Computed values

AgYTe2 in P-421m, point defect N(Te), in the growth limit that most favours this defect by r2SCAN+rVV10 with HSE06 band edges → formation energy with Fermi level at valence band top (charge 0) 2.47 eV, formation energy with Fermi level at valence band top (charge -1) 2.49 eV
VNbO4 in P21/c by r2SCAN+U → bulk modulus 219 GPa
VFeIrNi in Pmmm, -0.5% biaxial strain in the (001) plane by MACE-MPA-0 (machine-learned potential) → volume 12.4 Å³ per atom
Ti3ZrSi3Ge in Pm, [100], [010] shear strain component = +3.6% by HSE06 → density of states within about 0.2 eV of the Fermi level 0.249 states/eV per atom
Ba6SeS3Br2 in C2/m by r2SCAN+rVV10 → reflectance (450 nm) 8 %, reflectance (550 nm) 4 %, reflectance (633 nm) 1 %, reflectance (650 nm) 1 %
Ga4IrRh3La2 in P-4m2 by r2SCAN → unscreened plasma energy of free electrons 4.36 eV, least unscreened plasma energy over polarisations 3.33 eV, lowest plasmon 13.92 eV, plasmonic quality −ε1/ε2 at 633 nm 0.01, sunlight absorbed by an opaque piece 42 %, daylight through a 10 nm film 25 %
CuDyCaSe3 in Cmcm by r2SCAN → hole mass (along c) 0.53 m_e, hole mass (along a) 0.99 m_e, hole mass (along b) 2.1 m_e
PdNi3Y4Si2 in Cm by MS-B86bl → calculated band gap 0.00 eV
RhInSr2O6 in P21/c by r2SCAN → distance to the next valence band of its spin 0.00 eV
BiSrLi (101) surface in Pnma, top layer Li, then Bi, from the bulk band edges by HSE06 → surface ionization energy 3.64 eV
Ca3Ge2Si2 in Immm by r2SCAN → mean Bader charge (Ca) 1.34 e, mean Bader charge (Ge) -1.27 e, mean Bader charge (Si) -0.74 e
KTlBr4 in Pnna by r2SCAN+rVV10 → mean phonon frequency (K) 101 cm-1, mean phonon frequency (Tl) 83 cm-1, mean phonon frequency (Br) 90 cm-1
C18H18N6O12 in P-1 by r2SCAN+rVV10 → electrons per atom (filled shells, C 2p) 2.6, band centre from the valence band top (filled shells, C 2p) -4.76 eV, electrons per atom (filled shells, H 1s) 0.6, band centre from the valence band top (filled shells, H 1s) -5.48 eV, electrons per atom (filled shells, O 2p) 4.5, band centre from the valence band top (filled shells, O 2p) -2.94 eV
CuBiO2 in Pma2 by B3PW91 → calculated band gap 2.17 eV
amorphous Sb–Se–S (19 at.% Sb, 38 at.% Se and 43 at.% S) by r2SCAN+rVV10 (remark: a learned potential made the glass) → harmonic heat capacity (500 K) 0.362 J/(g K), harmonic heat capacity (600 K) 0.365 J/(g K)
Zn2Rh2CaB in P4/mmm by r2SCAN → wavelength (dip in reflectance) 470 nm, reflectance (dip in reflectance) 40 %
AlAs0.125P0.375Sb0.5/Zn0.875Cd0.125S0.5Te0.5 heterojunction, pseudomorphic on InP(110) by HSE06+SOC → hole barrier from the first layer into the second 0.473 eV, calculated first layer's gap 1.490 eV, calculated second layer's gap 1.783 eV
BaY2ZnS5 in I4/mcm by r2SCAN → energy above hull 83 meV/atom, cohesive energy 5.02 eV/atom, density 4.48 g/cm³
AlPt2ScLa in I-4m2 by r2SCAN → permittivity at 633 nm (ε1) -2.5, permittivity at 633 nm (ε2) 14
AgMnI3O9 in P-1 by r2SCAN+rVV10 → electron mass (at 22° from a) 0.89 m_e, electron mass (along [1−11]) 3.5 m_e, electron mass (at 11° from [011]) 28 m_e
Pt9Pd2Zn in P4/mmm, neutral Pt vacancy (site 3 of 4), 48-atom cell, from the pure elements by BEEF-vdW (remark: doubtful: it includes the strain energy of another functional's geometry) → defect formation energy 0.90 eV
Cu(111) on top of SrS(100) by r2SCAN+rVV10 (remark: this method failed a lab check: work of separation) → work of separation 0.928 J/m²
Mo3CsI3Cl4 in P-31c by r2SCAN+U+rVV10 → net moment 0.00 μB per atom
RhFe2Si in P4mm by r2SCAN → interband ε2 (0.5 eV) 28, interband ε2 (0.75 eV) 41, interband ε2 (1 eV) 32, interband ε2 (1.25 eV) 35, interband ε2 (1.5 eV) 34, interband ε2 (2 eV) 21